intermetallic BaSrCuZn in R3m; r2SCAN+D3(BJ)-ATM; volume of the conventional unit cell (hexagonal axes): 413.1 Å³; number of formula units Z: 3
intermetallic VNi3Al2 in P4/mmm; r²SCAN; cell volume: 71.40 Å³; number of formula units Z: 1
C6H12Cl2HgN4S3 in P-1; rVV10 (remark: doubtful: the cell isn't fully relaxed); unit cell volume (56 atoms): 669.5 Å³
MgIn2ZrN4 (magnesium indium zirconium nitride) in I-42m; PET-OMat-S (machine-learned potential); conventional cell volume: 244.2 Å³; number of formula units Z: 2; volume per atom: 15.26 Å³
HgVO3 (mercury vanadium oxide) in P-1; r2SCAN+D3(BJ); volume of the conventional unit cell (Z = 2): 142.1 Å³
Ca5Sc2O8 (calcium scandium oxide) in C2/m; r²SCAN; unit cell volume: 411.0 Å³; number of atoms in the cell: 30
CaIr2O5 (calcium iridium oxide) in C2/m; r²SCAN; conventional cell volume: 367.7 Å³; number of atoms in the cell: 32
Mn3CrO6 (manganese chromium oxide) in Ia-3; r2SCAN+U; cell volume (Z = 8): 835.2 Å³; volume per atom: 10.44 Å³
ScIrGe2 (scandium iridium germanide) in Immm; r²SCAN; unit-cell volume: 566.1 Å³; number of atoms in the cell: 32
Cd2SSe in Cm; Stillinger-Weber (force field); unit cell volume: 419.7 Å³; number of formula units Z: 4
Nb3GaC (niobium gallium carbide) in Cmcm; r²SCAN; volume of the conventional unit cell: 297.4 Å³; number of formula units Z: 4
vacancy-ordered double perovskite Rb2SnBr6 in Fm-3m; GGA-PBEsol; unit cell volume (Z = 4): 1200 Å³
BaAlAsO3F2 in P-62c; GGA-PBEsol; unit cell volume (16 atoms): 224.8 Å³
Ti4Mn3Fe in Im-3m; r²SCAN; cell volume: 221.0 Å³; number of atoms in the cell: 16
Pb4SeS3 in Cmmm; r²SCAN; cell volume V: 437.8 Å³; number of atoms in the cell: 16
GeSi in Iba2; PET-OMAD-S (machine-learned potential); cell volume V: 308.1 Å³; number of formula units Z: 8
CdHgSTe in R3m; Stillinger-Weber (force field); unit cell volume (hexagonal axes, 12 atoms): 349.4 Å³
intermetallic Ti3Pd2PtIn3 in P-62m; r²SCAN; unit cell volume (Z = 1): 158.2 Å³
Sr4CaF10 (strontium calcium fluoride) in I4/m; r²SCAN; unit cell volume (30 atoms): 468.6 Å³
Sr4PbS5 in I4/mmm; SOGGA11; unit cell volume: 559.1 Å³; number of atoms in the cell: 20
intermetallic La2InCu in Fm-3m; MACE-MPA-0 (machine-learned potential); unit cell volume: 452.0 Å³; number of atoms in the cell: 16
TiNbCo2Si4 (titanium niobium cobalt silicide) in P-4m2; r²SCAN; unit cell volume: 103.0 Å³; number of atoms in the cell: 8
Ti2VC2Si in P-6m2; r2SCAN+D3(BJ)-ATM; volume of the unit cell (Z = 2): 135.8 Å³
intermetallic MnCoPd3Pt3 in P-4m2; GGA-PBEsol; volume of the conventional unit cell (8 atoms): 113.7 Å³
AlB2-type CrB2 in P6/mmm; revTPSS; cell volume (Z = 1): 22.68 Å³; volume per atom: 7.560 Å³
intermetallic PtPdNiGa in Pmmm; GGA-PBEsol; volume of the unit cell: 53.63 Å³; number of formula units Z: 1; volume per atom: 13.41 Å³
ZnSe (zinc selenide) in P63mc; GGA-PBEsol; unit cell volume: 447.1 Å³; number of atoms in the cell: 20; volume per atom: 22.36 Å³
Ca4Ag4Bi3Sb (calcium silver bismuth antimonide) in I4mm; r²SCAN; unit cell volume (24 atoms): 637.2 Å³
GeLaYO4 in I4mm; GGA-PBE; unit-cell volume (14 atoms): 216.2 Å³; volume per atom: 15.44 Å³
TiNbAl in P63/mmc; GGA-PBEsol; cell volume V (Z = 2): 98.05 Å³
PbSO in P213; GGA-PBEsol; volume of the unit cell: 212.3 Å³; number of formula units Z: 4; volume per atom: 17.69 Å³
Cr2TiTa2C5 in R3m; r²SCAN (remark: doubtful); volume of the unit cell (hexagonal axes): 306.1 Å³; number of atoms in the cell: 30; volume per atom: 10.20 Å³